First-principles data

Formula  Symmetry  Theory  Result
H4 Li2 Sc1  R-3m, rhombohedral  r²SCAN  unit cell volume (hexagonal axes, Z = 3) 194.9 Å³
cesium lead chloride (CsPbCl<sub>3</sub>)  P-1, triclinic  r2SCAN+rVV10  unit cell volume 677.6 Å³; number of atoms in the cell 20
Ge1 O6 Sr2 Ti1  Fm-3m, cubic  rigid-ion Morse (force field)  unit cell volume 465.4 Å³; number of atoms in the cell 40
post-perovskite magnesium metagermanate  Cmcm, orthorhombic  MACE-MPA-0 (machine-learned potential)  unit cell volume (Z = 4) 188.4 Å³
Co2NiSi6  I4/mmm  SevenNet-l3i5 (machine-learned potential)  unit cell volume (Z = 2) 232.5 Å³
Cu1 O1 Pb1 S1  Pmmm, orthorhombic  SevenNet-0 (machine-learned potential)  unit cell volume 70.69 Å³; number of formula units Z 1; volume per atom 17.67 Å³
Ga1 Mg1 Pd1 Rh1  F-43m, cubic  GGA-PBEsol  unit cell volume 226.5 Å³; number of atoms in the cell 16
Ba5 Ga1 Rh5  Amm2, orthorhombic  r²SCAN  unit cell volume (22 atoms) 636.2 Å³
Ge2 Hf1 Nb2 Zr1  I4mm, tetragonal  mBEEF  unit cell volume (12 atoms) 216.2 Å³
CsF3  Pnnm  B3LYP  unit cell volume (Z = 2) 215.4 Å³
Bi1 Ho1 O6 Pb2  R3, rhombohedral  r²SCAN  unit cell volume (hexagonal axes) 461.7 Å³; number of formula units Z 3
Sn2GeC5  P3m1  GGA-PBEsol  unit cell volume (Z = 2) 200.9 Å³